Computed values

Compound & Symmetry & Functional & Result \\
\hline
ScBiSe2Te & R3m & PBE+D3(BJ) & unit cell volume (hexagonal axes) 823.4 Å³; number of formula units Z 6 \\
Zn2In2S5 & R3m & PET-OMAD-S+D3(BJ) (machine-learned potential) & unit cell volume (hexagonal axes) 565.0 Å³; number of atoms in the cell 27 \\
Ba2GaTiSe5 & Cmc2_1 & r2SCAN+rVV10 & unit cell volume 984.2 Å³; number of formula units Z 4 \\
In3AlN3P & Cm & HSE06 & unit cell volume (16 atoms) 257.5 Å³ \\
Rb2CrO3 & Cmce & r²SCAN & unit cell volume (Z = 8) 909.6 Å³; volume per atom 18.95 Å³ \\
Rb2SiH5F & I4mm & PET-MAD-S 1.6 (machine-learned potential) & unit cell volume (18 atoms) 276.8 Å³ \\
ordered Pb3Cd0.5Hg0.5SeTe3 & Imm2 & PBEsol & unit cell volume (32 atoms) 1013 Å³; volume per atom 31.66 Å³ \\
Sn4Se5S3 & Pm & HSE06+D3(BJ) & unit cell volume 284.5 Å³; number of formula units Z 1 \\